{"compound": "Hg3BeS4", "space_group": "I-42m, #121", "method": "DFT-r2SCAN", "maximum Pockels coefficient r_max [pm/V]": 13.7, "largest product of the cubed refractive index and the Pockels coefficient [pm/V]": 306, "max. EO figure of merit n³r/εr (εr parallel to the field) [pm/V]": 15.8}
{"compound": "CsHgBr3", "space_group": "P3121, #152", "method": "r²SCAN and r²SCAN+rVV10", "maximum Pockels coefficient r_max [pm/V]": 3.43, "largest product of the cubed refractive index and the Pockels coefficient [pm/V]": 26.9, "max. EO figure of merit n³r/εr (εr parallel to the field) [pm/V]": 2.06}
{"compound": "Ca4As2S", "space_group": "I-42d, #122", "method": "DFT-r2SCAN", "maximum Pockels coefficient r_max [pm/V]": 1.37, "largest product of the cubed refractive index and the Pockels coefficient [pm/V]": 26.5, "max. EO figure of merit n³r/εr (εr parallel to the field) [pm/V]": 1.43}
{"compound": "SrCaMgBi2", "space_group": "Cmc21, #36", "method": "r²SCAN and r²SCAN+rVV10", "maximum Pockels coefficient r_max [pm/V]": 2.56, "largest product of the cubed refractive index and the Pockels coefficient [pm/V]": 90.3, "max. EO figure of merit n³r/εr (εr parallel to the field) [pm/V]": 4.29}
{"compound": "YAlO3 (yttrium orthoaluminate)", "space_group": "Pmc21, #26", "method": "DFT-r2SCAN", "maximum Pockels coefficient r_max [pm/V]": 2.18, "largest product of the cubed refractive index and the Pockels coefficient [pm/V]": 15.7, "max. EO figure of merit n³r/εr (εr parallel to the field) [pm/V]": 1.01}
{"compound": "Ag2CdSiS4", "space_group": "Pmn21, #31", "method": "DFT-r2SCAN", "maximum Pockels coefficient r_max [pm/V]": 3.25, "largest product of the cubed refractive index and the Pockels coefficient [pm/V]": 47.6, "max. EO figure of merit n³r/εr (εr parallel to the field) [pm/V]": 5.31}
{"compound": "Ca3MoN4", "space_group": "Pmn21", "method": "DFT-r2SCAN", "maximum Pockels coefficient r_max [pm/V]": 1.64, "largest product of the cubed refractive index and the Pockels coefficient [pm/V]": 18.4, "max. EO figure of merit n³r/εr (εr parallel to the field) [pm/V]": 1.44}
{"compound": "Se2F", "space_group": "P1", "method": "r²SCAN and r²SCAN+rVV10", "maximum Pockels coefficient r_max [pm/V]": 35.7, "largest product of the cubed refractive index and the Pockels coefficient [pm/V]": 1004, "max. EO figure of merit n³r/εr (εr parallel to the field) [pm/V]": 67.8}
{"compound": "Ba2MgZrS5", "space_group": "Cmc21, #36", "method": "r²SCAN and r²SCAN+rVV10", "maximum Pockels coefficient r_max [pm/V]": 2.38, "largest product of the cubed refractive index and the Pockels coefficient [pm/V]": 31.3, "max. EO figure of merit n³r/εr (εr parallel to the field) [pm/V]": 1.45}